{"compound": "B1 ZrN", "method": "RPBE", "length of lattice vector a [angstrom]": 4.619, "experimental value": "a = 4.61 Å (rock salt)"}
{"compound": "C₄H₁₀S", "space_group": "P1, #1", "method": "rVV10", "remark": "doubtful", "length of lattice vector a [angstrom]": 4.947, "lattice parameter b [angstrom]": 5.625, "c [angstrom]": 9.717}
{"compound": "MgZn5S5Se", "space_group": "Cm", "method": "r2SCAN", "length of lattice vector a [angstrom]": 16.89, "lattice parameter b [angstrom]": 3.875, "c [angstrom]": 7.747, "calculated density [g/cm³]": 3.972, "⟨d_NN⟩ [angstrom]": 2.354, "lattice angle β of the conventional cell [deg]": 103.2}
{"compound": "AlGaNbTi", "space_group": "Pmmm, #47", "method": "r2SCAN", "length of lattice vector a [angstrom]": 3.912, "lattice parameter b [angstrom]": 4.004, "c [angstrom]": 4.088, "calculated density [g/cm³]": 6.159, "⟨d_NN⟩ [angstrom]": 2.799, "shortest center-to-vertex distance in the Al coordination polyhedron [angstrom]": 2.799}
{"compound": "Bi₂CdSn₂", "space_group": "I4/mmm, #139", "method": "PBEsol", "length of lattice vector a [angstrom]": 4.130, "c [angstrom]": 17.16, "calculated density [g/cm³]": 8.714, "⟨d_NN⟩ [angstrom]": 3.094}
{"compound": "BiSb3S6", "space_group": "P21/m", "system": "As substituting for Sb (site 1 of 3), 8.33% As", "method": "HSE06", "length of lattice vector a [angstrom]": 11.68, "lattice parameter b [angstrom]": 3.853, "c [angstrom]": 12.05, "average distance from the dopant site to its 3 nearest neighbors [angstrom]": 2.312, "volume change per atom [%]": 1.377}
{"compound": "YSc6GaN8", "space_group": "Pmm2", "system": "P substituting for N (site 4 of 8), 1 in 16", "method": "HSE06", "length of lattice vector a [angstrom]": 4.577, "lattice parameter b [angstrom]": 4.592, "c [angstrom]": 9.176, "average distance from the dopant site to its 6 nearest neighbors [angstrom]": 2.431, "volume change per atom [%]": 4.169}
{"compound": "In2PSb", "space_group": "P-1", "system": "Ge substituting for P (6-fold site), 1 in 9", "method": "PBEsol", "length of lattice vector a [angstrom]": 3.995, "lattice parameter b [angstrom]": 7.745, "c [angstrom]": 10.45, "average distance from the dopant site to its 6 nearest neighbors [angstrom]": 2.802, "volume change per atom [%]": 1.012}